First-principles data

According to PET-OMat-S+D3(BJ) (machine-learned potential), a sheet of 2H-SnS2 (P-3m1) (2 layers) has an energy of cleavage of 0.32 J/m2.
At the MACE-MPA-0+D3(BJ) (machine-learned potential) level, an isolated sheet of ordered In0.5Ga0.5Se (R3m) (4 monolayers) shows an energy of cleavage of 0.33 J/m2.
According to PBE+D3(BJ), an isolated sheet of ordered W0.5Mo0.5Se1.5Te0.5 (Pmn21) (2 monolayers) has an energy of cleavage of 0.61 J/m2.
At the PBE+D3(BJ) level, an isolated sheet of W3S4Se2 (Cm) (layer number N = 1) shows an energy of cleavage of 0.57 J/m2.